Computed values

| compound | symmetry | theory | density of states at the Fermi energy [per eV per atom] |
|---|---|---|---|
| ZrPtAl5 | P4/mmm | r2SCAN meta-GGA | 0.31 |
| Hf3Ni7 | P-1 | r2SCAN meta-GGA | 0.60 |
| DyNiAl | P-62m | r2SCAN meta-GGA | 0.78 |
| BaNbV2O8 | C2/m | r2SCAN+U | 0.15 |
| Mg3IrGa3Ge2 | P-62m | r2SCAN meta-GGA | 0.38 |
| Nb6FeNi | I4/mmm | r2SCAN meta-GGA | 0.84 |
| V2FeRh | P4/mmm | r2SCAN meta-GGA | 0.90 |
| ZrAl2 | P63/mmc | r2SCAN meta-GGA | 0.24 |